Simulation summary

Q: What does r²SCAN give for Al4As3P (#215)?
A: The cell volume V is 177.9 Å³ and the number of formula units Z is 1.

Task: estimate the PET-OMat-S (machine-learned potential) result for MnCo (#38).
Answer: cell volume V (Z = 2) 41.51 Å³

Q: What does r²SCAN give for Co3P2O8 (#64)?
A: The cell volume V (52 atoms) is 508.5 Å³.

Task: estimate the r²SCAN result for Bi2O3 (Ia-3).
Answer: cell volume V (Z = 16) 1372 Å³

Q: What does PET-OMAD-S (machine-learned potential) give for Rb2CaPbBr6 (#225)?
A: The cell volume V (40 atoms) is 1524 Å³.

Task: estimate the SCAN result for InAsS2 (#187).
Answer: cell volume V 90.78 Å³ and number of formula units Z 1

Task: estimate the N12 result for ZnCdHg2SeS2Te (#6).
Answer: cell volume V (8 atoms) 215.1 Å³ and volume per atom 26.88 Å³

Q: What does HSE give for CaAg2Ga4 (#139)?
A: The cell volume V is 273.3 Å³, the number of formula units Z is 2 and the volume per atom is 19.52 Å³.

Task: estimate the r²SCAN result for CoNi2Zn (R-3m) (remark: doubtful).
Answer: cell volume V (hexagonal axes, Z = 3) 133.8 Å³ and volume per atom 11.15 Å³

Task: estimate the MACE-MPA-0 (machine-learned potential) result for Cs2Rh2NiS4 (#69) (remark: doubtful: it relaxed to a cell whose proportions differ from the given one's by over 8%).
Answer: cell volume V (Z = 4) 990.3 Å³

Q: What does HSE give for Ba3As2P4N8O6 (#2)?
A: The cell volume V is 316.5 Å³ and the number of atoms in the cell is 23.

Q: What does HSE12 give for Pd6CuAl2 (#69)?
A: The cell volume V is 509.4 Å³ and the number of formula units Z is 4.

Task: estimate the AM05 result for Na3Ag3Sb2 (R-3m).
Answer: cell volume V (hexagonal axes, Z = 3) 611.6 Å³

Q: What does r²SCAN give for FeCoPd4Be6 (#123)?
A: The cell volume V (12 atoms) is 125.0 Å³.

Task: estimate the r²SCAN result for Cu2ZrTeSeS (#12).
Answer: cell volume V (Z = 4) 549.8 Å³

Task: estimate the SevenNet-l3i5 (machine-learned potential) result for HfNbTi2O8 (#115).
Answer: cell volume V 128.5 Å³ and number of atoms in the cell 12

Q: What does GGA-PBE give for Sr2BiNbO6 (#87)?
A: The cell volume V (20 atoms) is 302.2 Å³.

Task: estimate the r²SCAN+rVV10 result for GdBi7MnGe7Te20 (#8).
Answer: cell volume V 2241 Å³ and number of atoms in the cell 72

Q: What does DFT-LDA give for zinc-blende ZnSe (F-43m)?
A: The cell volume V (Z = 4) is 172.4 Å³.

Task: estimate the r²SCAN+rVV10 result for CsLaS2 (#166).
Answer: cell volume V (hexagonal axes, Z = 3) 387.5 Å³

Q: What does r²SCAN give for BaSrZr2As4O16 (C2/m)?
A: The cell volume V is 746.0 Å³ and the number of formula units Z is 2.

Task: estimate the r²SCAN result for BeZn3STe3 (R3m).
Answer: cell volume V (hexagonal axes) 591.3 Å³ and number of atoms in the cell 24

Task: estimate the HSE06+D3 result for CuScTe2 (#156).
Answer: cell volume V 98.84 Å³ and number of atoms in the cell 4

Task: estimate the PET-OMat-S (machine-learned potential) result for TiPdGe (#62).
Answer: cell volume V (Z = 4) 189.1 Å³